Computed values

formula & symmetry & method & mean linear expansion coefficient α at 300 K [10⁻⁶/K] & mode-averaged Grüneisen parameter at T = 300 K & Cp (300 K) [J/(mol K)] & standard entropy at 298.15 K [J/(mol K)] & experimental value \\
\hline
bcc barium (Ba) & - & DFT-LDA & 14.38 & 0.563 & 25.86 & 62.05 & linear thermal expansion coefficient = 19.5 10⁻⁶/K (298 K), Grüneisen parameter = 0.86 (bcc), heat capacity = 28.07 J/(mol K) (bcc, 298 K), standard entropy = 62.5 J/(mol K) (298.15 K) \\
YMg2B6 & R-3m & PET-OMAD-S (machine-learned potential) & 7.265 & 1.244 & 153.00 & 117.45 & - \\